Calculated properties

barium lead iodide (Ba2PbI6) (P-62m, hexagonal) by r2SCAN+rVV10 → conventional cell volume (Z = 1) 351.9 Å³, volume per atom 39.10 Å³
C12H24N2S2 (P-1, triclinic) by rVV10 → volume of the conventional unit cell (40 atoms) 349.7 Å³
tungsten tantalum nitride (W4TaN5) (P-6m2, hexagonal) by WC → volume of the unit cell (10 atoms) 102.2 Å³
TiBiAl2O6 (P4/mmm) by LDA → volume of the conventional unit cell 96.94 Å³, number of atoms in the cell 10, volume per atom 9.694 Å³
YNpSb2 (P4/mmm) by PBEsol → unit cell volume 114.1 Å³, number of atoms in the cell 4
CaF2-type CoSi2 by PBEsol → unit cell volume 149.9 Å³, number of formula units Z 4, volume per atom 12.49 Å³
AlBN2 (R3m) by r²SCAN → unit cell volume (hexagonal axes) 98.43 Å³, number of formula units Z 3
Mg-Sc-Cu compound MgScCu2 (P6_3/mmc, hexagonal) by PBEsol → unit cell volume 129.9 Å³, number of formula units Z 2, volume per atom 16.24 Å³